{"compound": "ordered Cs₀.₅Rb₀.₅TlBr₂", "space_group": "P2/m", "method": "r²SCAN+rVV10", "energy above hull (E_hull) [meV per atom]": 40, "crystal binding energy relative to isolated atoms [eV atom⁻¹]": 2.98, "ρ [g/cc]": 4.95, "formation energy E_f calculated with spin–orbit coupling (SOC) [eV atom⁻¹]": -1.404}
{"compound": "CdFe₃(CO₃)₄", "space_group": "P1", "method": "r²SCAN+U", "energy above hull (E_hull) [meV per atom]": 26, "ρ [g/cc]": 4.11}
{"compound": "Y₂Sc₄S₉", "space_group": "P3̄c1", "method": "r²SCAN", "energy above hull (E_hull) [meV per atom]": 52, "crystal binding energy relative to isolated atoms [eV atom⁻¹]": 5.62, "ρ [g/cc]": 3.17}
{"compound": "C₅H₁₄N₂O₇Se₂V", "space_group": "P2₁", "method": "r²SCAN+rVV10", "energy above hull (E_hull) [meV per atom]": 220, "crystal binding energy relative to isolated atoms [eV atom⁻¹]": 4.23, "ρ [g/cc]": 2.40}
{"compound": "InMoSbO₆", "space_group": "P4₂nm", "method": "r²SCAN", "energy above hull (E_hull) [meV per atom]": 65, "crystal binding energy relative to isolated atoms [eV atom⁻¹]": 4.86, "ρ [g/cc]": 6.59, "formation energy E_f calculated with spin–orbit coupling (SOC) [eV atom⁻¹]": -1.781}
{"compound": "silicon(IV) oxide", "space_group": "P2/c", "method": "r²SCAN", "energy above hull (E_hull) [meV per atom]": 28, "crystal binding energy relative to isolated atoms [eV atom⁻¹]": 6.44, "ρ [g/cc]": 1.76, "observed": "SiO2 (amorphous): cohesive energy = 1851.5 kJ/mol (298 K, enthalpy of atomisation from thermochemical data); SiO2 (phase not stated): density = 2.65 g/cm³ (crystalline)"}
{"compound": "Na₂SrThO₄", "space_group": "P2/m", "method": "r²SCAN", "energy above hull (E_hull) [meV per atom]": 48, "crystal binding energy relative to isolated atoms [eV atom⁻¹]": 5.48, "ρ [g/cc]": 5.63, "formation energy E_f calculated with spin–orbit coupling (SOC) [eV atom⁻¹]": -2.826}
{"compound": "K3Ni2PaO6", "space_group": "C2/m", "method": "r²SCAN+U", "energy above hull (E_hull) [meV per atom]": 82, "ρ [g/cc]": 5.63, "formation energy E_f calculated with spin–orbit coupling (SOC) [eV atom⁻¹]": -2.182}
{"compound": "SrAgW₂O₈", "space_group": "P1̄", "method": "r²SCAN", "energy above hull (E_hull) [meV per atom]": 41, "crystal binding energy relative to isolated atoms [eV atom⁻¹]": 5.82, "ρ [g/cc]": 6.84, "formation energy E_f calculated with spin–orbit coupling (SOC) [eV atom⁻¹]": -2.197}
{"compound": "SrGa₂Sb₂O₇", "space_group": "R32", "method": "r²SCAN", "energy above hull (E_hull) [meV per atom]": 32, "crystal binding energy relative to isolated atoms [eV atom⁻¹]": 4.72, "ρ [g/cc]": 4.77, "formation energy E_f calculated with spin–orbit coupling (SOC) [eV atom⁻¹]": -2.009}
{"compound": "Cs₃TlCa₂Cl₉", "space_group": "P3̄m1", "method": "r²SCAN+rVV10", "energy above hull (E_hull) [meV per atom]": 53, "crystal binding energy relative to isolated atoms [eV atom⁻¹]": 3.68, "ρ [g/cc]": 3.49, "formation energy E_f calculated with spin–orbit coupling (SOC) [eV atom⁻¹]": -2.277}
{"compound": "SnGeF6", "space_group": "C2/c", "method": "r²SCAN", "energy above hull (E_hull) [meV per atom]": 0.0, "crystal binding energy relative to isolated atoms [eV atom⁻¹]": 4.14, "ρ [g/cc]": 4.61, "formation energy E_f calculated with spin–orbit coupling (SOC) [eV atom⁻¹]": -2.578}
{"compound": "Sr₂(Cl₂)(SeO₄)₂", "space_group": "C2/m", "method": "r²SCAN", "energy above hull (E_hull) [meV per atom]": 88, "crystal binding energy relative to isolated atoms [eV atom⁻¹]": 3.94, "ρ [g/cc]": 3.23}
{"compound": "Tl5YF8", "space_group": "I-4", "method": "r²SCAN", "energy above hull (E_hull) [meV per atom]": 24, "crystal binding energy relative to isolated atoms [eV atom⁻¹]": 4.15, "ρ [g/cc]": 8.15, "formation energy E_f calculated with spin–orbit coupling (SOC) [eV atom⁻¹]": -2.543}
{"compound": "K₅H₃Cl₂", "space_group": "C2/m", "method": "r²SCAN+rVV10", "energy above hull (E_hull) [meV per atom]": 21, "crystal binding energy relative to isolated atoms [eV atom⁻¹]": 2.50, "ρ [g/cc]": 1.75}
{"compound": "KLiRuCl₆", "space_group": "P3̄1c", "method": "r²SCAN+rVV10", "energy above hull (E_hull) [meV per atom]": 48, "crystal binding energy relative to isolated atoms [eV atom⁻¹]": 3.32, "ρ [g/cc]": 2.57}
{"compound": "C₁₃H₁₀Cl₂O₃", "space_group": "P1̄", "method": "r²SCAN+rVV10", "energy above hull (E_hull) [meV per atom]": 273, "crystal binding energy relative to isolated atoms [eV atom⁻¹]": 5.03, "ρ [g/cc]": 1.62}
{"compound": "Y₆RhBr₁₀", "space_group": "P1̄", "method": "r²SCAN+rVV10", "energy above hull (E_hull) [meV per atom]": 0.0, "crystal binding energy relative to isolated atoms [eV atom⁻¹]": 4.58, "ρ [g/cc]": 4.56}
{"compound": "Cs₂Ge₂Se₅", "space_group": "C2/c", "method": "r²SCAN+rVV10", "energy above hull (E_hull) [meV per atom]": 0.0, "crystal binding energy relative to isolated atoms [eV atom⁻¹]": 3.42, "ρ [g/cc]": 4.28, "observed": "Cs2Ge2Se5 (monoclinic): density = 4.26 g/cm³ (calculated from X-ray cell)"}
{"compound": "AgBi₃O₄Cl₂", "space_group": "Amm2", "method": "r²SCAN", "energy above hull (E_hull) [meV per atom]": 7, "crystal binding energy relative to isolated atoms [eV atom⁻¹]": 3.58, "ρ [g/cc]": 7.84, "formation energy E_f calculated with spin–orbit coupling (SOC) [eV atom⁻¹]": -1.076}
{"compound": "LiCaUN₃", "space_group": "P2₁/m", "method": "r²SCAN", "energy above hull (E_hull) [meV per atom]": 73, "crystal binding energy relative to isolated atoms [eV atom⁻¹]": 5.22, "ρ [g/cc]": 6.25, "formation energy E_f calculated with spin–orbit coupling (SOC) [eV atom⁻¹]": -1.341}
{"compound": "Rb₄Pa₃NpS₁₂", "space_group": "Im3̄m", "method": "r²SCAN+rVV10", "energy above hull (E_hull) [meV per atom]": 33, "crystal binding energy relative to isolated atoms [eV atom⁻¹]": 5.01, "ρ [g/cc]": 4.83, "formation energy E_f calculated with spin–orbit coupling (SOC) [eV atom⁻¹]": -1.737}
{"compound": "barium zirconium borate", "space_group": "R3̄c", "method": "r²SCAN", "energy above hull (E_hull) [meV per atom]": 0.0, "crystal binding energy relative to isolated atoms [eV atom⁻¹]": 6.89, "ρ [g/cc]": 4.37}
{"compound": "K3BiTe3", "space_group": "P213", "method": "r²SCAN+rVV10", "energy above hull (E_hull) [meV per atom]": 0.0, "crystal binding energy relative to isolated atoms [eV atom⁻¹]": 2.78, "ρ [g/cc]": 4.34, "formation energy E_f calculated with spin–orbit coupling (SOC) [eV atom⁻¹]": -0.926}
{"compound": "KCaYBr6", "space_group": "P-31c", "method": "r²SCAN+rVV10", "energy above hull (E_hull) [meV per atom]": 10, "crystal binding energy relative to isolated atoms [eV atom⁻¹]": 3.99, "ρ [g/cc]": 3.38}
{"compound": "C₈H₇NO₄", "space_group": "P2₁/c", "method": "r²SCAN+rVV10", "energy above hull (E_hull) [meV per atom]": 386, "crystal binding energy relative to isolated atoms [eV atom⁻¹]": 4.97, "ρ [g/cc]": 1.57}
{"compound": "Ca₂Zr₇O₁₆", "space_group": "R3̄", "method": "r²SCAN", "energy above hull (E_hull) [meV per atom]": 0.0, "crystal binding energy relative to isolated atoms [eV atom⁻¹]": 7.26, "ρ [g/cc]": 5.22}
{"compound": "zinc indium selenide", "space_group": "R3m", "method": "r²SCAN+rVV10", "energy above hull (E_hull) [meV per atom]": 66, "crystal binding energy relative to isolated atoms [eV atom⁻¹]": 3.21, "ρ [g/cc]": 5.55, "observed": "ZnIn2Se4 (defect chalcopyrite, I-4): density = 5.44 g/cm³"}
{"compound": "cupric molybdate-III", "method": "r²SCAN", "energy above hull (E_hull) [meV per atom]": 0.0, "crystal binding energy relative to isolated atoms [eV atom⁻¹]": 5.13, "ρ [g/cc]": 5.56}
{"compound": "SrCeV₂O₈", "space_group": "I4̄m2", "method": "r²SCAN", "energy above hull (E_hull) [meV per atom]": 0.0, "crystal binding energy relative to isolated atoms [eV atom⁻¹]": 6.23, "ρ [g/cc]": 4.39}
{"compound": "In₂ZrS₃", "space_group": "P2₁/m", "method": "r²SCAN+rVV10", "energy above hull (E_hull) [meV per atom]": 32, "crystal binding energy relative to isolated atoms [eV atom⁻¹]": 4.53, "ρ [g/cc]": 4.71}
{"compound": "Na₄Sc₃AlTe₈", "space_group": "R3̄m", "method": "r²SCAN+rVV10", "energy above hull (E_hull) [meV per atom]": 31, "crystal binding energy relative to isolated atoms [eV atom⁻¹]": 3.79, "ρ [g/cc]": 4.71, "formation energy E_f calculated with spin–orbit coupling (SOC) [eV atom⁻¹]": -1.221, "density of states at the Fermi energy including spin-orbit interaction [per eV per atom]": 0.004}